Calculated properties

NiGa2O4 (Imma)
functional: PBE+U
volume of the conventional unit cell (Z = 4): 293.4 Å³
volume per atom: 10.48 Å³

Al5 Cu3 Ir1 Pt1 (P4mm)
functional: r²SCAN
cell volume V (10 atoms): 133.5 Å³

YAgTe2 (P-421m)
functional: PET-MAD-S 1.6 (machine-learned potential)
volume of the unit cell (Z = 2): 238.6 Å³

Ge9 Ta1 (Pmma)
functional: r²SCAN
cell volume V (80 atoms): 1662 Å³
volume per atom: 20.78 Å³

Al1 Ga2 Sb3 (P3m1)
functional: r²SCAN
unit cell volume (12 atoms): 348.5 Å³

AuO(OH) (Pmn21)
functional: HSE06
unit-cell volume: 102.9 Å³
number of formula units Z: 2

C5 Nb5 Ta1 (Cm)
functional: PET-OMat-S (machine-learned potential)
conventional cell volume: 272.4 Å³
number of atoms in the cell: 22

F4 Ge1 V1 (Pmn21)
functional: r2SCAN+U
unit cell volume (12 atoms): 165.6 Å³

GaAlTe3 (Cmc21)
functional: MACE-MPA-0+D3(BJ) (machine-learned potential)
unit cell volume: 568.8 Å³
number of formula units Z: 4

anatase TiO2 (I41/amd)
functional: GGA-PBEsol
volume of the unit cell (Z = 4): 136.2 Å³
volume per atom: 11.35 Å³

PbTa2S3 (P-3m1)
functional: r2SCAN+rVV10
volume of the unit cell: 117.2 Å³
number of formula units Z: 1
volume per atom: 19.54 Å³

S2 Sn1 Sr1 (P21/m)
functional: r²SCAN
cell volume: 214.1 Å³
number of atoms in the cell: 8
volume per atom: 26.76 Å³

Ag9 Li1 (P4/mmm)
functional: r²SCAN
unit cell volume: 170.2 Å³
number of formula units Z: 1
volume per atom: 17.02 Å³

B1 N2 Sc1 (R3m)
functional: r²SCAN
unit-cell volume (hexagonal axes, Z = 6): 238.1 Å³

Li2CoMn3O8 (R3m)
functional: r²SCAN
conventional cell volume (hexagonal axes): 401.1 Å³
number of formula units Z: 3
volume per atom: 9.550 Å³

Au1 Li1 Se1 (Cmcm)
functional: HSE06
conventional cell volume (12 atoms): 301.9 Å³